Computed values

compound & symmetry & case & method & remark & result \\
\hline
Ca₆SnTl₅ & Cmmm & - & r2SCAN & - & number of electrons in occupied 5p states per Sn atom 3.6; centroid of the occupied Sn 5p PDOS (EF = 0) -1.80 eV \\
Cl₆CuPt & C2/m & - & HSE06 & - & calculated minimum direct band gap 1.64 eV; calculated fundamental gap including spin–orbit effects 1.65 eV \\
CoNiAgCu & Pmm2 & - & PET-OMat-S (machine-learned potential) & - & average volume per atom 12.9 Å3/atom \\
MgPd₄Sn₅ & C2/m & - & r2SCAN & - & DOS at EF 0.35 per eV per atom \\
Al₂AuLaPd & P4/nmm & - & r2SCAN & - & plasma frequency ωp 4.28 eV; RMS Fermi velocity 5.08 ×10⁵ m/s; product of resistivity and mean free path 14.4 ×10⁻¹⁶ Ω m²; minimum unscreened plasma frequency 2.67 eV; largest principal plasma frequency 4.89 eV; ρ0λ along the best axis 10.9 ×10⁻¹⁶ Ω m² \\
Sr4As2ClBr & P2/m & - & r2SCAN & - & minimum distance from Cl to its nearest neighbors 3.314 Å; longest center-to-vertex distance in the Cl coordination polyhedron 3.315 Å \\
BiNiO₆Pu & P3̄1c & - & r²SCAN+U & - & E_f -1.77 eV/atom \\
a-In₁₁Se₈₉ & - & - & r²SCAN+rVV10 & a learned potential made the glass & density 4.55 g/cm^3 \\
C10H6Cl4O2P2 & P21 & - & r²SCAN+rVV10 & - & average volume of carbon atoms by Bader partitioning 11.3 Å3; average volume of hydrogen atoms by Bader partitioning 6.1 Å3; average volume of phosphorus atoms by Bader partitioning 5.2 Å3; average volume of oxygen atoms by Bader partitioning 18.2 Å3; average volume of chlorine atoms by Bader partitioning 31.4 Å3 \\
Ba₃CrN₃(0001) slab & P6₃/m & 13.5 Å film & WC & doubtful: it includes the strain energy of another functional's geometry & surface energy σ 0.70 J/m² \\
Cl₉Cr₂Tl₃ & P6₃/mmc & - & r²SCAN+U+rVV10 & - & electron effective mass m* 4.50 m₀ \\
PbAl2O4 & Ama2 & - & r2SCAN & signs depend on the cell's orientation & piezoelectric modulus e15 -0.37 C/m²; piezoelectric modulus e24 -0.71 C/m²; piezoelectric modulus e31 -0.47 C/m²; piezoelectric modulus e32 -0.38 C/m²; piezoelectric modulus e33 0.26 C/m² \\
Ce₂Ge₅Ru₃ & Ibam & recoil-free γ-ray resonance absorption by ruthenium-99 & r2SCAN & - & ⟨δ⟩ relative to Ru metal -0.43 mm/s \\
AlBa₃HO₄ & Pnma & - & r2SCAN & - & maximum phonon wavenumber 840 1/cm; ⟨ωph⟩ 325 1/cm; Debye temperature from the first moment of the phonon density of states 623 K; max. phononic bandgap width 136 1/cm; zero-point energy correction 60.4 meV atom⁻¹; cV(298 K) 0.349 J g⁻¹ K⁻¹ \\
Nb3Cu2N & P4132 & - & r2SCAN & - & real dielectric function ε1(633 nm) 2.5; absorptive part ε2 of the complex permittivity for 633 nm light 25 \\
C₂Ge₂Nb₃Ti & P3m1 & point defect Zr_Ti, 1 in 4 & HSE06 & - & D(E) averaged from about 0.4 eV below to about 0.4 eV above EF 0.361 states/eV per atom \\